Simulation summary

tetragonal Hf5Ru4Cu (space group P4/mmm, No. 123) / r²SCAN / real part of the dielectric constant at a wavelength of 633 nm 4.9 / imaginary part of the dielectric function at 633 nm 21
K4ScPu3Te8 (space group R-3m) / r2SCAN+rVV10 / magnetic moment at the Pu site 4.97 μ_B
orthorhombic CdBe3S3Se (space group Pmm2, No. 25), +1.5% [100] uniaxial strain / r²SCAN / minimum optical phonon frequency ω_min at the Γ point (imaginary modes negative) 68.91 cm^-1
CsDyS2 (space group P63/mmc), at 300 K / r2SCAN+rVV10 / frequency at 50% cumulative lattice thermal conductivity 52 cm^-1 / frequency at 90% cumulative lattice thermal conductivity 107 cm^-1
(110) cubic Mg3HgTe4 surface (space group P-43m, No. 215), top layer MgHgTe2, then Mg2Te2, from the bulk band edges / r2SCAN+rVV10 / surface EA 4.42 eV
monoclinic La2ZnPdO6 (space group P2_1/c, No. 14) / r2SCAN+SOC / intrinsic carrier concentration at 900 K 2.2e+16 cm⁻³
orthorhombic YSc3In2N6 (space group Amm2, No. 38), biaxial ε_∥ = -3.6%, (001) plane / PBEsol / E_strain 37.19 meV atom⁻¹ / mean in-plane stress (negative in compression) -13.44 GPa
tetragonal SrAgMgF6 (space group P4_2nm, No. 102) / HSE06 / theoretical bandgap 2.56 eV
monoclinic PdSnTe3 (space group C2/m, No. 12) / r2SCAN+rVV10 / electron effective mass at 6° from [10−1] 0.37 mₑ / electron effective mass along b 0.59 mₑ / m_e* at 21° from the ab-plane normal 0.66 mₑ
tetragonal Ir2PtNi (space group I-4m2, No. 119), biaxial ε_∥ = +1.5%, (001) plane / HSEsol / density of states within about 0.2 eV of the Fermi energy 0.866 states/eV per atom / average Fermi velocity 4.450 10⁵ m/s / E_strain 9.907 meV atom⁻¹ / mean in-plane stress (negative in compression) 7.645 GPa
orthorhombic Y2MnCo2 (space group Immm, No. 71) / r²SCAN / largest sphere-integrated spin magnetisation 3.65 μ_B
Y2.167In3.833WO12 (space group R-3, No. 148), random solid solution / HSE06 / theoretical energy gap including spin-orbit interaction 4.13 eV
orthorhombic NaScCl4 (space group Pbcn, No. 60), absolute temperature 300 K / r2SCAN+rVV10 / phononic part of the thermal conductivity for heat flow along the crystallographic a axis 0.80 W/m-K / κ_lat (b axis) 0.78 W/m-K / κ_L,c 1.2 W/m-K
tetragonal Sr6MgAg (space group I4/mmm, No. 139) / r²SCAN / occupation n_4d per Ag atom 9.9 / barycentre of the filled part of the Ag 4d band referenced to the Fermi energy -4.54 eV
glassy Hf–Nb–Y–Si–O (12 at.% Hf, 9.7 at.% Nb, 9.7 at.% Y, 2 at.% Si and 66.7 at.% O) / r2SCAN+rVV10 (remark: a learned potential made the glass) / harmonic specific heat at 500 K 0.441 J/g·K / harmonic specific heat at 600 K 0.456 J/g·K
interface between CaMn and ZrO2 / r²SCAN (remark: a learned potential made the glass; this method failed a lab check: effective work function on HfO₂) / effective gate work function φ_m,eff 3.520 eV
SC16 gallium monoarsenide, uniaxially strained by +3% along [001], zero transverse strain / PBEsol / minimum optical phonon frequency ω_min at the Γ point (imaginary modes negative) 59.83 cm^-1
monoclinic K5PaS5 (space group C2/m, No. 12) / r2SCAN+rVV10 shifted to the HSE06 gap / direct optical absorption onset E_onset at 1 μm⁻¹ 3.24 eV / theoretical absorption onset energy minus bandgap 0.05 eV / direct optical absorption onset E_onset at 10 μm⁻¹ 3.27 eV / direct absorption coefficient at 589 nm 0.00 per μm / ideal PCE at 0.5 μm absorber thickness (direct transitions only) 2.6 %
Fe2NiPt4Cu (space group P4mm) / r²SCAN (remark: metallic, and in good metals electrons carry most of the heat) / Pugh's ratio B/G 2.58 / longitudinal acoustic velocity 4.65 km/s / v_t 2.35 km/s / average sound speed v_avg 2.63 km/s / Debye temperature (Θ_D) 328 K / κ_L,min 0.91 W/m-K
trigonal ZrTa4Nb (space group P-3m1, No. 164) / r²SCAN / bare intraband plasma frequency ħω_p 6.63 eV / smallest eigenvalue of the unscreened plasma frequency tensor 6.43 eV / energy of the lowest-lying plasmon 20.00 eV / −ε_1/ε_2 at 633 nm 1.0 / solar absorptance of an opaque sample 30 % / daylight transmittance of a 10 nm film 47 %
orthorhombic Ba3Zn4 (space group Cmcm, No. 63) / r²SCAN / shortest Zn–Zn distance 2.56 angstrom / nearest-neighbour Ba–Zn distance 3.34 angstrom
Im-3m W(110)/C2/m Ni3Sn4(100) junction / r2SCAN+rVV10 / interface separation energy 3.52 J/m² / minimum atom–atom distance between film and substrate 2.41 angstrom / work function difference (W minus Ni3Sn4) 0.499 eV
orthorhombic Ca3Au5Zn6 (space group Pmmn, No. 59) / r²SCAN / formation energy -0.55 eV atom⁻¹
rhombohedral Mg2ZnTeO6 (space group R3, No. 146) / r²SCAN / NLO coefficient d_powder 1.95 pm/V / d_max for E(2ω) ∥ E(ω) 2.61 pm/V / Miller's delta 0.110 pm/V
MgZrTi2N (space group P4/mmm) / r²SCAN / bulk resistivity times mean free path along the axis where the product is largest 17.7 ×10⁻¹⁶ Ω m²
orthorhombic Y6Co2Cu (space group Immm, No. 71) / r²SCAN / Y 4d contribution to N(E_F) in states per eV per Y atom 0.85 / Co 3d contribution to N(E_F) in states per eV per Co atom 0.58 / Cu 3d contribution to N(E_F) in states per eV per Cu atom 0.12
orthorhombic ScHf (space group Pmmn, No. 59) / r²SCAN / ε″ (interband, 3 eV) 16 / ε″ (interband, 5 eV) 5.8
Im-3m Li(110)/Pnma TiSi(210) junction, lattice match 3 / r2SCAN+rVV10 / interface separation energy 1.75 J/m² / minimum atom–atom distance between film and substrate 2.50 angstrom / work function difference (Li minus TiSi) -1.11 eV
tetragonal EuInN (space group P4/nmm, No. 129) / r²SCAN / nearest-neighbour In–N distance 2.14 angstrom / nearest-neighbour Eu–N distance 2.38 angstrom
monoclinic Pt2Ag6Au (space group C2/m, No. 12) / r²SCAN / ε″ (interband, 0.5 eV) 79 / ε″ (interband, 0.75 eV) 38 / ε″ (interband, 1 eV) 21 / ε″ (interband, 1.25 eV) 15 / ε″ (interband, 1.5 eV) 14 / ε″ (interband, 2 eV) 12
rhombohedral Ba2MgC6O6N6 (space group R-3, No. 148), N vacancy defect / r2SCAN with HSE06 band edges (remark: further charges may be stable) / ZPL position for hole capture by a center of charge 0 3.02 eV / E_rel (h⁺ capture at q = 0) 1.06 eV / mean phonon energy of the q → q + 1 hole-capture transition with q = 0 123 meV / crossing-point barrier for nonradiative multiphonon hole capture by the center in charge state 0 0.90 eV / luminescence band maximum for radiative capture of a hole by the defect with charge 0 1.96 eV / emission FWHM at 300 K for hole capture in charge state 0 0.86 eV
trigonal niobium hemicarbide (space group P-3m1, No. 164), biaxial ε_∥ = +0.8%, (10-10) plane / HSE06 / minimum optical phonon frequency ω_min at the Γ point (imaginary modes negative) 155.1 cm^-1